Calculated properties

Formula & Symmetry & measured & Theory & Result \\
\hline
Ba2IrO6Sc & Fm-3m & - & DFT (r2SCAN) & shear modulus 92.9 GPa; tensile modulus 234 GPa; Poisson's ratio 0.26; mass density 7.47 g cm⁻³; B 164 GPa; Ranganathan–Ostoja-Starzewski anisotropy index 0.03 \\
CoNi8Rh4 & C2/m & - & DFT (r2SCAN) & shear modulus 102 GPa; tensile modulus 265 GPa; Poisson's ratio 0.30; mass density 10.2 g cm⁻³; B 223 GPa; Ranganathan–Ostoja-Starzewski anisotropy index 0.93 \\
AlCu4Zn & P3m1 & - & DFT (r2SCAN) & shear modulus 41 GPa; tensile modulus 113 GPa \\
Sc2Fe2GeSiC & Cm & - & DFT (r2SCAN) & shear modulus 73.3 GPa; tensile modulus 184 GPa; Poisson's ratio 0.26; mass density 5.19 g cm⁻³; B 125 GPa; Ranganathan–Ostoja-Starzewski anisotropy index 0.75 \\
Cu2LuO4 & I41/a & - & r2SCAN+U & shear modulus 77 GPa; tensile modulus 202 GPa \\
Ga2Ru3Y5 & I213 & - & DFT (r2SCAN) & shear modulus 36.7 GPa; tensile modulus 96.8 GPa; Poisson's ratio 0.32; mass density 6.70 g cm⁻³; B 88.6 GPa; Ranganathan–Ostoja-Starzewski anisotropy index 0.00 \\
CdMnGeO4 & Pnma & - & r2SCAN+U+rVV10 & shear modulus 42 GPa; tensile modulus 114 GPa \\
CeGeIr & Pnma & - & DFT (r2SCAN) & shear modulus 39.6 GPa; tensile modulus 108 GPa; Poisson's ratio 0.36; mass density 11.4 g cm⁻³; B 121 GPa; Ranganathan–Ostoja-Starzewski anisotropy index 0.41 \\
Al4C2SeS & I-4 & - & DFT (r2SCAN) & shear modulus 71 GPa; tensile modulus 177 GPa \\
GeSmTi & P4/nmm & - & DFT (r2SCAN) & shear modulus 53 GPa; tensile modulus 131 GPa \\
NbO4Sc & I41md & - & DFT (r2SCAN) & shear modulus 93 GPa; tensile modulus 243 GPa \\
C2EuN2O2 & R3c & - & DFT (r2SCAN) & shear modulus 12.7 GPa; tensile modulus 35.6 GPa; Poisson's ratio 0.40; mass density 4.69 g cm⁻³; B 54.2 GPa; Ranganathan–Ostoja-Starzewski anisotropy index 14 \\
BaO48Pb14SnTi16 & P4mm & - & DFT (r2SCAN) & shear modulus 44 GPa; tensile modulus 109 GPa \\
Sr2Zn3Ga & Cm & - & DFT (r2SCAN) & shear modulus 23.0 GPa; tensile modulus 57.8 GPa; Poisson's ratio 0.26; mass density 5.17 g cm⁻³; B 38.6 GPa; Ranganathan–Ostoja-Starzewski anisotropy index 0.50 \\
tetragonal OPd & - & - & DFT (r2SCAN) & shear modulus 36 GPa; tensile modulus 102 GPa \\
BaLaTi2O6 & P4/mmm & - & r2SCAN+U & shear modulus 96.7 GPa; tensile modulus 247 GPa; Poisson's ratio 0.28; mass density 6.20 g cm⁻³; B 184 GPa; Ranganathan–Ostoja-Starzewski anisotropy index 0.01 \\
AlMn & Pnma & AlMn (τ (L1_0), P4/mmm): density = 5.2 g/cm³ & DFT (r2SCAN) & shear modulus 74.6 GPa; tensile modulus 180 GPa; Poisson's ratio 0.20; mass density 4.87 g cm⁻³; B 101 GPa; Ranganathan–Ostoja-Starzewski anisotropy index 0.71 \\
GaLaMg2Sn & I4mm & - & DFT (r2SCAN) & shear modulus 29.3 GPa; tensile modulus 75.0 GPa; Poisson's ratio 0.28; mass density 5.05 g cm⁻³; B 56.1 GPa; Ranganathan–Ostoja-Starzewski anisotropy index 0.11 \\
MgPtSi & Pnma & - & DFT (r2SCAN) & shear modulus 43.3 GPa; tensile modulus 117 GPa; Poisson's ratio 0.35; mass density 8.56 g cm⁻³; B 129 GPa; Ranganathan–Ostoja-Starzewski anisotropy index 1.0 \\
BaAgScSe3 & P21/m & - & r2SCAN+rVV10 & shear modulus 25.3 GPa; tensile modulus 64.9 GPa; Poisson's ratio 0.28; mass density 5.71 g cm⁻³; B 48.0 GPa; Ranganathan–Ostoja-Starzewski anisotropy index 1.4 \\
O12Y4Zr3 & P-1 & - & DFT (r2SCAN) & shear modulus 81.3 GPa; tensile modulus 210 GPa; Poisson's ratio 0.29; mass density 5.41 g cm⁻³; B 167 GPa; Ranganathan–Ostoja-Starzewski anisotropy index 0.26 \\
LiNb3O8 & P21/c & - & DFT (r2SCAN) & shear modulus 61.3 GPa; tensile modulus 154 GPa; Poisson's ratio 0.26; mass density 4.99 g cm⁻³; B 106 GPa; Ranganathan–Ostoja-Starzewski anisotropy index 0.14 \\
Sc4MgIn3 & I4/mmm & - & DFT (r2SCAN) & shear modulus 36 GPa; tensile modulus 92 GPa \\
ScAlIrO6 & P-31c & - & DFT (r2SCAN) & shear modulus 94.1 GPa; tensile modulus 242 GPa; Poisson's ratio 0.28; mass density 6.22 g cm⁻³; B 181 GPa; Ranganathan–Ostoja-Starzewski anisotropy index 0.27 \\